[DFT (PBEsol)] olivine LiFeAsO4 (Pnma): cell volume (Z = 4) = 308.9 Å³
[r2SCAN meta-GGA] Ga4Al2P3N3 (C222): conventional cell volume (24 atoms) = 362.4 Å³
[r2SCAN meta-GGA] Mn2Pt9Al (P4/mmm): conventional cell volume (12 atoms) = 178.4 Å³
[DFT (PBEsol)] Cd3IrAu2 (P4/mmm) (remark: doubtful: it relaxed to a cell whose proportions differ from the given one's by over 8%): unit cell volume = 104.6 Å³, number of atoms in the cell = 6, volume per atom = 17.44 Å³
[rev-vdW-DF2] LiTi2Cl6 (P-31m): volume of the unit cell = 186.5 Å³, number of formula units Z = 1, volume per atom = 20.72 Å³
[DFT (PBEsol)] Nb3C (Immm): unit-cell volume (8 atoms) = 120.7 Å³
[PET-OMat-S (machine-learned potential)] cubic perovskite RbFeF3 (remark: not the ground state): unit-cell volume = 76.45 Å³, number of formula units Z = 1, volume per atom = 15.29 Å³
[r2SCAN meta-GGA] Ti2CoAl3 (P4/mmm): volume of the conventional unit cell = 86.55 Å³, number of atoms in the cell = 6
[r²SCAN+rVV10] MoSb2 (C2/m): conventional cell volume = 254.6 Å³, number of atoms in the cell = 12
[DFT (PBEsol)] LaRu2Al2B (P4/mmm): volume of the unit cell = 98.51 Å³, number of atoms in the cell = 6, volume per atom = 16.42 Å³
[r2SCAN meta-GGA] BaSrZnO3 (Cmcm): volume of the conventional unit cell (Z = 4) = 427.2 Å³
[r²SCAN+rVV10] PtTe2 (P-3m1): cell volume V (Z = 1) = 75.20 Å³
[MACE-MPA-0+D3(BJ) (machine-learned potential)] Ba3SrO3 (R3m): cell volume (hexagonal axes, Z = 3) = 637.0 Å³
[HSE06+D3] BiSb7S12 (Pm): volume of the conventional unit cell (Z = 1) = 493.4 Å³
[HISS] MgHg2ZnS4 (R3m): conventional cell volume (hexagonal axes) = 555.7 Å³, number of atoms in the cell = 24, volume per atom = 23.16 Å³
[SevenNet-l3i5 (machine-learned potential)] HfTaNi2 (P4/mmm): cell volume (Z = 1) = 61.49 Å³